{"formula": "La2(HPO3)3", "sg": "Pnma, #62", "xc": "HSE06", "calculated band gap [eV]": 7.29}
{"formula": "RbCaBiBr6", "sg": "P312, #149", "xc": "HSE06", "calculated band gap [eV]": 4.35}
{"formula": "Sr3ZnIrO6", "sg": "C2/c", "xc": "r²SCAN", "mean electron effective mass [m_e]": 4.20}
{"formula": "rutile GeO2", "sg": "P42/mnm", "case": "As on Ge's site", "xc": "HSE06", "transition level above valence band (+1/-1) [eV]": 3.61, "transition level below conduction band (+1/-1) [eV]": 0.13}
{"formula": "SnTa3S8", "sg": "P63mc, #186", "xc": "r²SCAN", "plasma frequency [eV]": 2.18, "rms Fermi velocity [×10⁵ m/s]": 3.32, "resistivity times mean free path [×10⁻¹⁶ Ω m²]": 37.0, "lowest plasma frequency [eV]": 0.97, "highest plasma frequency [eV]": 2.57, "resistivity times mean free path along best axis [×10⁻¹⁶ Ω m²]": 27.2}
{"formula": "Sr2Cu2MgO2Se2", "sg": "I4/mmm, #139", "xc": "HSE06", "lowest optical phonon at the zone centre (negative if imaginary) [cm⁻¹]": 61.67}
{"formula": "YScO2Te", "sg": "P21/m, #11", "xc": "r²SCAN", "field gradient Vzz (Y) [×10²¹ V/m²]": 4.78, "field gradient's asymmetry (Y)": 0.72, "field gradient Vzz (Sc) [×10²¹ V/m²]": 3.99, "field gradient's asymmetry (Sc)": 0.75, "quadrupole coupling size (Sc) [MHz]": 21.2, "highest NQR line (Sc) [MHz]": 4.28}
{"formula": "CaBi2Al2O7", "sg": "R32, #155", "xc": "HSE06", "calculated least direct gap [eV]": 4.64, "calculated band gap with spin-orbit coupling [eV]": 4.46, "calculated least direct gap with spin-orbit coupling [eV]": 4.50}